Task: estimate the DFT-r2SCAN result for Er2RhSi3 (P63/mmc).
Answer: number of electrons in occupied 5d states per Er atom 2.2, band center ε_5d − EF of occupied Er states -2.85 eV, number of electrons in occupied 4d states per Rh atom 8.4, band center ε_4d − EF of occupied Rh states -2.86 eV, number of electrons in occupied 3p states per Si atom 2.9 and band center ε_3p − EF of occupied Si states -3.63 eV

Q: What does r2SCAN+rVV10 give for amorphous MgAlSiOx (Mg:Al:Si = 36:33:31) (remark: a learned potential made the glass)?
A: The phonon heat capacity Cv(500 K) in the harmonic approximation is 1.02 kJ/(kg K) and the phonon heat capacity Cv(600 K) in the harmonic approximation is 1.08 kJ/(kg K).

Task: estimate the DFT-r2SCAN result for URu2Si2 (#139).
Answer: interband ε2 at 0.5 eV 30, interband ε2 at 0.75 eV 31, interband ε2 at 1 eV 28, interband ε2 at 1.25 eV 26, interband ε2 at 1.5 eV 21 and interband ε2 at 2 eV 19

Q: What does r2SCAN+rVV10 give for La5GaTe8 (#82)?
A: The ΔHf is -1.68 eV/atom.